Task: estimate the r²SCAN+U result for aeschynite-type YCrWO6.
Answer: EFG tensor eigenvalue V_zz for W -14.3 ×10²¹ V/m² and EFG asymmetry (W) 0.58